Computed values

[r²SCAN+rVV10 shifted to the HSE06 gap] C32H20N4 (P-1): n(589 nm) at 49° from c = 1.67, n(589 nm) at 44° from the b axis = 2.00, n(589 nm) at 41° from c = 3.21
[LDA] RhAlCl6 (C2): hole eff. mass (directional harmonic avg.) = 1.811 m_e, Voigt–Reuss–Hill shear modulus = 16.37 GPa, modulus of elasticity (Hill average) = 41.63 GPa, Poisson's ratio from the Hill-averaged bulk and shear moduli = 0.272